r2SCAN meta-GGA gives NiRh$_3$Zr$_8$ (P422, no. 89) an atomic volume of 19.4 Å³/atom.
r2SCAN+rVV10 gives Ba$_3$Pt$_2$ (R-3m, no. 166) a single-layer total magnetization of 0.54 μB per formula unit, a layer thickness z$_{max}$ − z$_{min}$ from atomic coordinates of 6.82 Å, a strain ε of the layer when freed from the bulk of 0.7 %, a center-to-center distance between adjacent layers in the bulk of 11.24 Å and a min. interlayer contact length of 5.01 Å.
r2SCAN+rVV10 predicts that La$_6$NiAs$_2$ (P-62m, no. 189) has a computed bandgap energy of 0.00 eV.
DFT-LDA predicts that BiTeS (P1, no. 1) has an atomic volume of 30.1 Å³/atom.
r2SCAN meta-GGA gives GaSbO4 (I41md) (at 300 K) a median phonon mean free path for heat conduction of 67 nm, a median group velocity v$_g$ of the heat carriers of 3.9 km/s and a τ$_{median}$ of heat-conducting phonons of 16 ps.
r2SCAN meta-GGA predicts that As$_{49}$Te$_{30}$Se$_{21}$ glass (remark: a learned potential made the glass) has an ε$_s$ of 15.870.
r2SCAN meta-GGA predicts that Mn2Pt9Cu (P4/mmm) has a C11 of 310 GPa, a C12 of 194 GPa, a C13 of 192 GPa, a C33 of 312 GPa, a C44 of 110 GPa and a C66 of 107 GPa.
r2SCAN+U predicts that Rb$_3$La$_3$PuO$_8$ (R-3m, no. 166) has an electric field gradient (EFG) V$_{zz}$ at rubidium nuclei of -8.25 ×10²¹ V/m², a η$_Q$(Rb) of 0.16, a size of the Rb NMR quadrupolar coupling C$_Q$ of 26.6 MHz, a highest nuclear quadrupole resonance frequency of rubidium of 13.4 MHz, an electric field gradient (EFG) V$_{zz}$ at lanthanum nuclei of 23.7 ×10²¹ V/m² and a η$_Q$(La) of 0.26.
r2SCAN+rVV10 predicts that TlHgAsS$_3$(001) (Cmce, no. 64) (top layer Tl, then AsS$_2$, from the bulk band edges) has a surface electron affinity (EA) of 3.26 eV.
r2SCAN with HSE06 band edges predicts that a Ge-on-Li antisite defect in lithium calcium germanate (I-42m, no. 121) has a number of unpaired electrons in the +3 charge state of 0.00, a number of unpaired electrons in the +2 charge state of 1, a number of unpaired electrons in the +1 charge state of 0.00, a number of unpaired electrons in the 0 charge state of 1, a number of unpaired electrons in the -1 charge state of 0.00 and a number of unpaired electrons in the -2 charge state of 1.
r2SCAN meta-GGA gives Ca$_2$Rh$_5$InP$_2$ (P4/mbm, no. 127) a shear modulus of 62.2 GPa, an E-modulus of 162 GPa, a Poisson coefficient of 0.30, a density of 7.84 g/cm^3, an incompressibility K of 135 GPa and a Ranganathan–Ostoja-Starzewski anisotropy index of 0.10.
PET-OMAD-S (machine-learned potential) predicts that ordered Mg$_{0.25}$Hg$_{0.5}$Zn$_{0.25}$S (I-42m, no. 121) has a VRH shear modulus G of 19.26 GPa, a Young's modulus (Voigt–Reuss–Hill average) of 52.36 GPa, a C11 of 78.30 GPa, a C12 of 54.84 GPa, a C13 of 54.49 GPa and a C33 of 73.38 GPa.
PET-OMAD-S (machine-learned potential) gives Ga8Al4AsPSb10 (Cm) an atomic volume of 27.5 Å³/atom.
r2SCAN meta-GGA gives ordered Hf$_{0.5}$Zr$_{0.5}$AsTe (Imm2, no. 44) a free-carrier plasma frequency of 1.24 eV, a r.m.s. Fermi speed of 3.37 ×10⁵ m/s, a ρ·λ of 118 ×10⁻¹⁶ Ω m², a minimum plasma frequency of 1.02 eV, a plasma frequency along the direction where it is highest of 1.54 eV and a product of resistivity and electron mean free path along the most favourable axis of 84.6 ×10⁻¹⁶ Ω m².
r2SCAN+rVV10 gives AgCuZnGeO$_4$(112) (I-4, no. 82) a γ$_{surf}$ of 0.85 J/m^2.
r2SCAN, of the electrons alone, at long wavelengths predicts that La$_2$ZnO$_4$ (Pnma, no. 62) has a refractive index of 1.969 and a Δn of 0.038.
r2SCAN meta-GGA predicts that La$_2$Rh$_4$InSb$_3$ (P-4m2, no. 115) has a total magnetic moment per atom of 0.08 μB/atom.
rev-vdW-DF2 predicts that Zn$_2$CrS$_4$ (Ama2, no. 40) has an atomic volume of 21.5 Å³/atom.
r2SCAN meta-GGA gives KPdF$_6$ (R-3m, no. 166) a ħω_p (intraband, unscreened) of 0.88 eV, a lowest bare plasma energy over all polarisations of 0.74 eV, a position of the lowest plasmon resonance of 0.68 eV, an extent of the optically clear region above the plasmon energy of 0.22 eV, a fraction of incident sunlight absorbed by an opaque specimen of 88 % and a daylight transmittance of a 10 nm film of 95 %.
r2SCAN + spin-orbit coupling gives conduction electrons in ordered Mg$_{0.25}$Hg$_{0.25}$Cd$_{0.5}$S (I-42m, no. 121) a Seebeck coefficient α for a doping density of 1e+18/cm³ at 600 K of -373 μV K⁻¹, a Seebeck coefficient α for a doping density of 1e+19/cm³ at 600 K of -187 μV K⁻¹ and a Seebeck coefficient α for a doping density of 1e+20/cm³ at 600 K of -61 μV K⁻¹.
r2SCAN+U predicts that MnCrTeO6 (C2/c) has a computed smallest valence-to-conduction band separation at the same k-point of 0.33 eV and a computed E$_g$^SOC of 0.20 eV.
r2SCAN+U predicts that CoPtF$_6$ (R-3, no. 148) has a computed smallest valence-to-conduction band separation at the same k-point of 2.52 eV.
r2SCAN meta-GGA gives apatite-type Ba$_5$Os$_3$O$_{15}$Cl a valence band effective density of states N$_v$ at 300 K of 1.1e+21 cm^-3, a ΔE to next VB (same spin) of 0.00 eV and an E$_{VBM}$ − E$_{VBM}$(opposite spin) of 1.23 eV.
r2SCAN meta-GGA gives B$_3$PAsSb (P3m1, no. 156) (under biaxial strain of -1.5% in the (0001) plane) an atomic volume of 14.1 Å³/atom.
r2SCAN meta-GGA predicts that YNbB$_4$ (Immm, no. 71) has a number of electrons in occupied 4d states per Y atom of 2.2, an yttrium 4d band centre (filled states only, Fermi level at zero) of -4.06 eV, a number of electrons in occupied 4d states per Nb atom of 3.9, a niobium 4d band centre (filled states only, Fermi level at zero) of -3.29 eV, a number of electrons in occupied 2p states per B atom of 2.4 and a boron 2p band centre (filled states only, Fermi level at zero) of -4.49 eV.
PBEsol+DMFT at 600 K with a fixed double counting predicts that CoPd$_5$Pb$_4$Se$_4$ (P2/m, no. 10) (double counting: fixed, bands: pbesol, kelvin: 600) has a smaller of the magnetic-ion shares of the valence and conduction band edge states in DMFT, taken as 0 when no gap exists or a wide band sets it of 0.00 %.
MACE-MPA-0 (machine-learned potential) predicts that Cd4Se3Te (Cm) (+2.4% biaxial strain in the (100) plane) has a strain energy of 7.768 meV/atom and a ⟨σ$_∥$⟩ (tension positive) of 1.587 GPa.
r2SCAN+rVV10 gives Cs3La2Br9 (R-3c) a size of the La NMR quadrupolar coupling C$_Q$ of 29.8 MHz and a highest nuclear quadrupole resonance frequency of lanthanum of 6.39 MHz.
r2SCAN + spin-orbit coupling predicts that positive charge carriers (holes) in Aurivillius-phase strontium bismuth tantalate (Cmc2$_1$, no. 36) has a Seebeck coefficient α for a doping density of 1e+18/cm³ at 600 K of 812 μV K⁻¹, a Seebeck coefficient α for a doping density of 1e+19/cm³ at 600 K of 614 μV K⁻¹, a Seebeck coefficient α for a doping density of 1e+20/cm³ at 600 K of 416 μV K⁻¹ and a Seebeck coefficient α for a doping density of 1e+21/cm³ at 600 K of 218 μV K⁻¹.
r2SCAN meta-GGA gives WCoRu$_2$ (P4/mmm, no. 123) an electric field gradient (EFG) V$_{zz}$ at tungsten nuclei of -2.24 ×10²¹ V/m², a η$_Q$(W) of 0.07, an electric field gradient (EFG) V$_{zz}$ at cobalt nuclei of -2.40 ×10²¹ V/m², a η$_Q$(Co) of 0.88, a size of the Co NMR quadrupolar coupling C$_Q$ of 24.3 MHz and a highest nuclear quadrupole resonance frequency of cobalt of 4.78 MHz.
r2SCAN meta-GGA gives MgNiRh4Al2 (P4/mmm) a ħω_p (intraband, unscreened) of 4.24 eV, a lowest bare plasma energy over all polarisations of 4.04 eV, a position of the lowest plasmon resonance of 18.91 eV, a plasmonic FOM (−Re ε/Im ε) at 633 nm of 0.13, a fraction of incident sunlight absorbed by an opaque specimen of 40 % and a daylight transmittance of a 10 nm film of 20 %.
r2SCAN meta-GGA predicts that La2WO6 (P212121) has an electron effective mass for density of states calculations of 12 mₑ, a N$_C$ (300 K) of 1e+21 cm^-3, an energy offset of the second conduction band from the first of 0.00 eV, a hole effective mass of 12 mₑ, a valence-band density-of-states effective mass of 13 mₑ and a valence band effective density of states N$_v$ at 300 K of 1.2e+21 cm^-3.